DFT results

r2SCAN predicts that A15 Nb3Si in Pm-3n has a min. plasma freq. over all directions of 3.94 eV, a largest principal plasma frequency of 3.94 eV, an intraband plasma frequency for a-axis polarisation of 3.94 eV, a ħω_p,b of 3.94 eV, a ħω_p,c of 3.94 eV and a root mean square Fermi velocity of 2.83 10⁵ m/s.